Calculated properties

β-barium hydroxide
functional: r2SCAN shifted to the HSE06 gap
direct absorption edge (α = 1 μm⁻¹): 6.46 eV
calculated absorption onset energy minus bandgap: 0.12 eV
direct absorption edge (α = 10 μm⁻¹): 7.28 eV
589 nm absorption coefficient due to k-conserving transitions: 0.00 per μm
ideal PCE at 0.5 μm absorber thickness (direct transitions only): 0.0 %

Ga$_3$CuNi$_4$Y$_2$ (space group P-4m2)
functional: r²SCAN
mean Bader charge on yttrium atoms: 1.73 e
mean Bader charge on nickel atoms: -0.64 e
mean Bader charge on copper atoms: -0.31 e
mean Bader charge on gallium atoms: -0.19 e

Al$_4$Ti$_2$Y (space group I4/mmm), neutral Ti vacancy (V$_\text{Ti}$), 28-atom cell
functional: LDA
density of states N(E) averaged over approximately E$_F$ ± 0.4 eV: 0.938 states/eV per atom

BaKI$_2$Br (space group Cmcm)
functional: r2SCAN+rVV10
V$_{zz}$ at the K nucleus: -0.57 ×10²¹ V/m²
K-site field-gradient asymmetry parameter: 0.27
size of the K NMR quadrupolar coupling C$_Q$: 0.830 MHz
K NQR frequency ν$_{NQR}$ (highest line): 0.420 MHz
V$_{zz}$ at the Ba nucleus: -4.13 ×10²¹ V/m²
Ba-site field-gradient asymmetry parameter: 0.52

alpha-niobium dioxide(1 1 0), O-terminated, with O and Nb beneath, from the bulk band edges
functional: HSE
VBM depth below vacuum: 5.67 eV

cubic HfO$_2$(110) with a face-centered cubic Al(100) overlayer, fit 4
functional: r2SCAN+rVV10 with HSE06 band edges
remark: this method failed a lab check: a barrier's change between two metals on one substrate
Φ$_{Bn}$: 1.12 eV
Φ$_{Bp}$: 4.31 eV
experimental value: Al on HfO2: Schottky barrier for electrons 2.3 eV (film, Al/HfO2/SiO2/Si stack, internal photoemission)

Fe$_2$CeSi$_2$ (space group I4/mmm)
functional: r²SCAN
average QTAIM atomic volume of Ce: 19.2 Å^3
average QTAIM atomic volume of Fe: 13.5 Å^3
average QTAIM atomic volume of Si: 18.1 Å^3

InAl2P3 (space group R3), Pb substituting for Al (site 1 of 2), 1 in 16
functional: HSE
energy of substitution: 2.94 eV